DFT results

crystal & symmetry & theory & result \\
\hline
Ti6NSe2 & C2/m & r²SCAN & field gradient Vzz (N) 0.90 ×10²¹ V/m²; field gradient's asymmetry (N) 0.13; quadrupole coupling size (N) 0.445 MHz; highest NQR line (N) 0.347 MHz; field gradient Vzz (Se) -6.48 ×10²¹ V/m²; field gradient's asymmetry (Se) 0.76 \\
AgBiSeTe & P6$_{3}$mc & r2SCAN+rVV10 & field gradient Vzz (Ag) -4.54 ×10²¹ V/m²; field gradient's asymmetry (Ag) 0.00; field gradient Vzz (Bi) -4.19 ×10²¹ V/m²; field gradient's asymmetry (Bi) 0.00; quadrupole coupling size (Bi) 42.8 MHz; highest NQR line (Bi) 7.13 MHz \\
GaInP$_{2}$S$_{8}$ & P222 & r2SCAN+rVV10 & field gradient Vzz (In) -9.73 ×10²¹ V/m²; field gradient's asymmetry (In) 0.25; quadrupole coupling size (In) 182 MHz; highest NQR line (In) 30.1 MHz; field gradient Vzz (Ga) -3.41 ×10²¹ V/m²; field gradient's asymmetry (Ga) 0.92 \\
F$_{6}$KMoSn & P3 & r2SCAN+U & field gradient Vzz (K) -0.55 ×10²¹ V/m²; field gradient's asymmetry (K) 0.00; quadrupole coupling size (K) 0.806 MHz; highest NQR line (K) 0.403 MHz; field gradient Vzz (Sn) -13.0 ×10²¹ V/m²; field gradient's asymmetry (Sn) 0.00 \\